Crystal	Symmetry	Method	Remark	Result
ZnPdLa2Sb2O2	P-4m2	MACE-MPA-0 (machine-learned potential)	-	GH 29.67 GPa; Young's modulus (Voigt–Reuss–Hill average) 79.13 GPa; elastic constant C11 120.1 GPa; elastic constant C12 63.71 GPa; elastic constant C13 62.64 GPa; elastic constant C33 98.78 GPa
Ta2Nb3Bi intermetallic	Amm2	SevenNet-l3i5 (machine-learned potential)	doubtful: it relaxed to a cell whose proportions differ from the given one's by over 8%	GH 16.32 GPa; Young's modulus (Voigt–Reuss–Hill average) 47.44 GPa; frequency of the highest optical mode at Γ in the computed cell 175.6 cm-1; energy of mixing ΔE_mix (reference states: Nb5Bi and Ta5Bi, both in space group Cmmm) 24.15 meV atom⁻¹; Poisson's ratio from the Hill-averaged bulk and shear moduli 0.453; polycrystalline longitudinal sound velocity 3.961 km s⁻¹
Mn6CN2	P-31m	r²SCAN	doubtful	GH 103.2 GPa; Young's modulus (Voigt–Reuss–Hill average) 259.1 GPa; elastic constant C11 298.5 GPa; elastic constant C12 116.7 GPa; elastic constant C13 105.0 GPa; elastic constant C33 344.3 GPa
LuH2Br	R-3m	MACE-MPA-0+D3(BJ) (machine-learned potential)	-	GH 29.06 GPa; Young's modulus (Voigt–Reuss–Hill average) 70.94 GPa; elastic constant C11 138.0 GPa; elastic constant C12 31.43 GPa; elastic constant C13 -0.58 GPa; elastic constant C33 73.52 GPa
sodium platinum selenide (NaPt2Se3)	R-3m	Hartree-Fock	doubtful: it relaxed to a cell whose proportions differ from the given one's by over 8%	GH 11.06 GPa; Young's modulus (Voigt–Reuss–Hill average) 29.77 GPa; elastic constant C11 108.5 GPa; elastic constant C12 32.48 GPa; elastic constant C13 10.50 GPa
Mn2Mg2SeTe3	P-4m2	GGA-PBEsol	not the ground state	GH 11.41 GPa; Young's modulus (Voigt–Reuss–Hill average) 31.42 GPa; elastic constant C11 63.06 GPa; elastic constant C12 29.55 GPa; elastic constant C13 37.59 GPa; elastic constant C33 48.57 GPa
SnGe5N8	Pm	GGA-PBEsol	-	GH 64.89 GPa; Young's modulus (Voigt–Reuss–Hill average) 169.2 GPa; frequency of the highest optical mode at Γ in the computed cell 914.9 cm-1; Poisson's ratio from the Hill-averaged bulk and shear moduli 0.304; empirically estimated Vickers hardness 9.798 GPa; polycrystalline longitudinal sound velocity 6.527 km s⁻¹
TiMoCu intermetallic	P4/nmm	PET-MAD-S 1.6 (machine-learned potential)	-	GH 73.76 GPa; Young's modulus (Voigt–Reuss–Hill average) 190.6 GPa; elastic constant C11 229.7 GPa; elastic constant C12 128.9 GPa; elastic constant C13 98.26 GPa; elastic constant C33 261.6 GPa
Be4Li2NaKSb2P2	Cm	r²SCAN	-	GH 28.72 GPa; Young's modulus (Voigt–Reuss–Hill average) 71.15 GPa; frequency of the highest optical mode at Γ in the computed cell 618.6 cm-1; Poisson's ratio from the Hill-averaged bulk and shear moduli 0.238; polycrystalline longitudinal sound velocity 5.205 km s⁻¹; vt (polycrystal) 3.050 km s⁻¹
sodium lithium lanthanum phosphide (NaLi2LaP2)	P-3m1	PET-OMat-S+D3(BJ) (machine-learned potential)	-	GH 48.00 GPa; Young's modulus (Voigt–Reuss–Hill average) 112.7 GPa; elastic constant C11 128.5 GPa; elastic constant C12 25.32 GPa; elastic constant C13 28.53 GPa; elastic constant C33 98.96 GPa
GeSi5	P2/m	PET-OMAD-S (machine-learned potential)	-	GH 48.69 GPa; Young's modulus (Voigt–Reuss–Hill average) 122.4 GPa; Poisson's ratio from the Hill-averaged bulk and shear moduli 0.257; empirically estimated Vickers hardness 7.353 GPa; polycrystalline longitudinal sound velocity 7.182 km s⁻¹; vt (polycrystal) 4.106 km s⁻¹
barium niobium rhodium arsenide (BaNbRhAs2)	I-4m2	MACE-MPA-0 (machine-learned potential)	-	GH 26.77 GPa; Young's modulus (Voigt–Reuss–Hill average) 72.27 GPa; elastic constant C11 118.3 GPa; elastic constant C12 54.26 GPa; elastic constant C13 65.96 GPa; elastic constant C33 112.6 GPa
AgCu2PS4	I-42m	N12	-	GH 28.14 GPa; Young's modulus (Voigt–Reuss–Hill average) 75.18 GPa; elastic constant C11 104.9 GPa; elastic constant C12 66.69 GPa; elastic constant C13 63.58 GPa
yttrium oxyfluoride	Pnma	PET-OMAD-S (machine-learned potential)	-	GH 48.29 GPa; Young's modulus (Voigt–Reuss–Hill average) 124.1 GPa; Poisson's ratio from the Hill-averaged bulk and shear moduli 0.285; polycrystalline longitudinal sound velocity 5.605 km s⁻¹; vt (polycrystal) 3.075 km s⁻¹; Debye temperature (elastic) 429.4 K
YTeCl	P4/nmm	PET-OMat-S+D3(BJ) (machine-learned potential)	-	GH 33.51 GPa; Young's modulus (Voigt–Reuss–Hill average) 86.36 GPa; elastic constant C11 95.96 GPa; elastic constant C12 62.97 GPa; elastic constant C13 40.98 GPa; elastic constant C33 132.2 GPa
HgMg3Te2Se2	Cmm2	r²SCAN	-	GH 15.00 GPa; Young's modulus (Voigt–Reuss–Hill average) 40.28 GPa; energy of mixing ΔE_mix (reference states: Mg3HgTe4 and Mg3HgSe4, both in space group P-43m) 15.47 meV atom⁻¹; Poisson's ratio from the Hill-averaged bulk and shear moduli 0.343; polycrystalline longitudinal sound velocity 3.657 km s⁻¹; vt (polycrystal) 1.789 km s⁻¹